First-principles data

tetragonal Rb₂Na₄Co₂O₅ (P4₂/mnm) by r2SCAN+U => electric field gradient V_zz at Rb -4.88 ×10²¹ V/m², EFG asymmetry (Rb) 0.53, absolute value of eQV_zz/h at the rubidium nucleus 15.7 MHz, highest ν_NQR(Rb) 8.23 MHz, electric field gradient V_zz at Co 4.12 ×10²¹ V/m², EFG asymmetry (Co) 0.67
La4ScAg (P4/mmm) by r²SCAN => DOS at E_F 0.93 per eV per atom
MnFe6Co5 (Cmmm) by r²SCAN => G 100 GPa, Young's modulus (Y) 254 GPa
orthorhombic HfTi₂AlN (Cmcm) by r²SCAN => average volume per atom 14.8 Å³ per atom
monoclinic Ca₅Zn₄ (C2/m) by r²SCAN => worst-axis resistivity scaling figure of merit ρ_0 × λ 37.2 ×10⁻¹⁶ Ω m²
trigonal PtAuIn₂ (P3̄m1) by r²SCAN => density of states at the Fermi level with spin-orbit coupling 0.37 per eV per atom
orthorhombic V₂IrPd₃ (Pmm2) by r²SCAN => largest on-site spin moment (sphere-integrated) 1.38 μ_B
hexagonal UIr₃B₂ (P6/mmm) by r²SCAN => uranium 6d occupation number per atom 2.7, centroid of the occupied U 6d PDOS (E_F = 0) -3.82 eV, uranium 5f occupation number per atom 2.9, centroid of the occupied U 5f PDOS (E_F = 0) -1.35 eV, iridium 5d occupation number per atom 7.7, centroid of the occupied Ir 5d PDOS (E_F = 0) -4.01 eV
tetragonal Ta₃WMo₂ (P4/mmm) by r²SCAN => electron-phonon resistivity at 300 K 6.0 μΩ cm
Ti4N5 (I4/m) by r²SCAN => formation energy from the elements -1.73 eV/atom
monoclinic Zn₃SeS₂ (Cc) by HSE => average volume per atom 21.0 Å³ per atom
Ta4ZrNbW2Co4 (Amm2), +1.5% biaxial strain in the (001) plane, other dimensions held by HSE => electronic DOS in a window of about ±0.4 eV centered on the Fermi energy 0.640 states/eV per atom, strain-induced change in total energy 9.710 meV/atom, mean in-plane stress σ_∥ (positive = tensile) 6.577 GPa
YNbN2 (P63/mmc), at 300 K by r²SCAN => κ_lat 84 W m⁻¹ K⁻¹, κ_L (isotopically pure) 84 W m⁻¹ K⁻¹, lattice thermal conductivity at a grain size of 100 nm 34 W m⁻¹ K⁻¹, phonon thermal diffusivity 33 mm²/s, volumetric specific heat at constant volume 2.58 MJ/(m³ K), C_v-weighted anharmonic phonon linewidth as % of frequency 0.29
(101̄0)-oriented hexagonal Sc₃ZnAl₃Ge₂ surface (P6̄2m), outermost layer Sc, subsurface Ge by r²SCAN => γ_surf 1.22 J/m2
orthorhombic silver metasilicate (Ag₂SiO₃) (P2₁2₁2₁) by r²SCAN => electric field gradient V_zz at Si -2.54 ×10²¹ V/m², EFG asymmetry (Si) 0.91
rhombohedral TeSe₂ (R3̄m) by HSE06 + spin-orbit coupling => intrinsic σ/τ at room temperature 0.015 ×10¹⁸ per Ω m s, intrinsic σ/τ at 600 K 0.49 ×10¹⁸ per Ω m s, intrinsic σ/τ at 900 K 1.9 ×10¹⁸ per Ω m s
triclinic Cr₃Ti₃Nb₂O₁₆ (P1) by r2SCAN+U shifted to the HSE06 gap => computed onset energy in excess of the band gap E_g 0.02 eV, threshold energy for direct absorption of 10 per micrometer 4.32 eV, 589 nm absorption coefficient due to k-conserving transitions 8.1 per μm, ideal solar cell efficiency for a 0.5 μm thick absorber with direct absorption only 21.8 %
Cd4SiS6 (Cc) by r²SCAN => electron effective mass for density of states calculations 0.23 m0, N_C (300 K) 2.7e+18 per cm³, splitting between the lowest and second-lowest conduction bands 1.29 eV, effective mass of holes 1.6 m0, hole density-of-states effective mass 1.9 m0, effective density of states at the valence band edge at room temperature 6.4e+19 per cm³
SrGeAs2 (C2/c) by r2SCAN+rVV10 => E(VB) − E(VB−1) 0.00 eV
tetragonal RbNaLaTaO₅ (P4/nmm) by r2SCANh => computed band-gap energy 5.00 eV
Sc5Zn2Ga5 (Immm) by r²SCAN => ε″ (interband, 0.5 eV) 47, ε″ (interband, 0.75 eV) 24, ε″ (interband, 1 eV) 30, ε″ (interband, 1.25 eV) 33, ε″ (interband, 1.5 eV) 31, ε″ (interband, 2 eV) 23
AcZrNbO6 (P-31c), gap: HSE06, wavelength: 589, thickness: 500 by r²SCAN => computed Kane energy at the minimum direct band gap 0.01 eV
triclinic TlTiHF₆ (P1) by r2SCAN shifted to the HSE06 gap => static refractive index n(0) 1.64, optical permittivity ε_opt 2.68, refractive index at 589 nm 1.66, zero-frequency electronic birefringence Δn(0) 0.070, birefringence at a wavelength of 589 nm 0.075, Abbe number 37
trigonal NaTlUBr₆ (P3̄1c) by r2SCAN+U => effective density of states at the valence band edge at room temperature 3.6e+19 per cm³, energy separation to the next valence band of the same spin 0.00 eV, E_VBM − E_VBM(opposite spin) 0.37 eV
triclinic ordered Hf₀.₇₅Zr₀.₂₅O₂ (P1̄), native Hf interstitial by DD-RSH-CAM => transition level ε(+/0) measured from the VBM 5.48 eV, donor ionization energy (+/0) 1.10 eV, acceptor ionization energy (0/-) 5.71 eV, transition level ε(0/-) measured down from the CBM 0.87 eV, transition level ε(-/2-) measured from the VBM 5.94 eV, transition level ε(-/2-) measured down from the CBM 0.64 eV
monoclinic ordered Ni₄Sn₀.₅Ge₀.₅ (C2/m) by GGA-PBEsol => lowest Γ-point phonon frequency excluding acoustic modes (imaginary reported as negative) 87.40 cm⁻¹
cubic Sc₆Zn₂₃Ge (Fm3̄m) by r²SCAN => ε″ (interband, 3 eV) 18, ε″ (interband, 5 eV) 8.7
SrAsH (R3m) by r²SCAN => effective hole mass parallel to the ab plane 0.43 m0, c-axis hole mass m_h,c 0.51 m0
orthorhombic LaAu₂As₂ (Cmcm) by r²SCAN => mean imaginary dielectric constant ε₂ due to interband transitions at wavelengths of 800 to 2500 nm 22
orthorhombic LiScZrS₄ (Imma) by r²SCAN => average Bader volume per Li atom 3.8 Å3, average Bader volume per Sc atom 10.1 Å3, average Bader volume per Zr atom 12.4 Å3, average Bader volume per S atom 31.0 Å3
rhombohedral PdAu₂In₄ (R3̄m) by GGA-PBEsol => formation energy from the elements -0.29 eV/atom
tetragonal Li₂CaTa₂O₇ (I4/mmm) by r²SCAN => average partial charge on lithium by Bader partitioning 0.91 e, average partial charge on calcium by Bader partitioning 1.66 e, average partial charge on tantalum by Bader partitioning 3.04 e, average partial charge on oxygen by Bader partitioning -1.36 e